* Mo2W3 (C2/m, #12): GGA-PBE cell volume (10 atoms) 159.2 Å³
* Zr4Ge3Si4P (Amm2, #38): r²SCAN cell volume (Z = 2) 415.0 Å³, volume per atom 17.29 Å³